Crystal  Space group  System  Theory  Density of states within about 0.2 eV of the Fermi level [states/eV per atom]  Energy relative to the unstrained cell [meV/atom]  Mean in-plane stress, positive in tension [GPa]
ordered Ta0.5Nb0.5Co3  No. 225  +3% biaxial strain parallel to (110), zero out-of-plane strain  r2SCAN+rVV10  0.772  39.56  16.85